compound  space group  system  theory  electronic heat capacity coefficient γ [mJ/(mol K²)]
NbO6Sr2Ti  I4/m, No. 87  +3% uniaxial strain along [110]  PBEsol+DMFT  8.07
TiSi (titanium monosilicide)  Cmmm, No. 65  -  PBEsol+DMFT  2.892
BaIrP2Rh  I-4m2, No. 119  -  PBEsol+DMFT  6.160
HfNiAl5  P4/mmm  -  PBEsol+DMFT  5.852